DFT results

With r2SCAN+U, we obtain for Al3CrO6 [Pc] a ΔE_hull of 17 meV per atom and a density ρ of 4.31 g cm⁻³.

With r2SCAN+U+rVV10, we obtain for RbSrFeBr5 [C2/c] a ΔE_hull of 79 meV per atom and a density ρ of 3.56 g cm⁻³.

Calculations on LiCuPuSe3 [Cmcm] with DFT (r2SCAN) yield a ΔE_hull of 22 meV per atom, a cohesive energy of the solid of 3.93 eV/atom, a density ρ of 6.64 g cm⁻³ and a SOC-corrected formation energy of -1.223 eV/atom.

Calculations on ordered LiGaTe1.5Se0.5 [C2] with r2SCAN+rVV10 yield a ΔE_hull of 6 meV per atom, a cohesive energy of the solid of 3.23 eV/atom, a density ρ of 4.60 g cm⁻³ and a SOC-corrected formation energy of -0.785 eV/atom.